DFT results

K₃BaH₅ [P3̄m1, no. 164]; DFT (r2SCAN); unit cell volume: 393.3 Å³; number of formula units Z: 2
CsK [Pm3̄m, no. 221]; SCAN; unit cell volume: 193.3 Å³; number of formula units Z: 1
Ni₆Ga₂Al [C2/m, no. 12]; DFT (r2SCAN); cell volume V (Z = 2): 205.8 Å³; volume per atom: 11.43 Å³
InB₄N₅ [R3m, no. 160]; DFT (PBEsol); unit cell volume (hexagonal axes): 225.1 Å³; number of atoms in the cell: 30; volume per atom: 7.502 Å³
PaPt₃ [P6₃/mmc, no. 194]; DFT (r2SCAN); unit cell volume: 143.8 Å³; number of atoms in the cell: 8
filled skutterudite CaFe₄Sb₁₂; DFT (r2SCAN); cell volume V: 778.6 Å³; number of atoms in the cell: 34
SrCu₂O₂ [I4₁/amd, no. 141]; DFT (r2SCAN); cell volume (20 atoms): 292.0 Å³
(POCl₃)(Cl₂) [R3m, no. 160]; r²SCAN+D4; conventional cell volume (hexagonal axes, Z = 3): 556.7 Å³; volume per atom: 26.51 Å³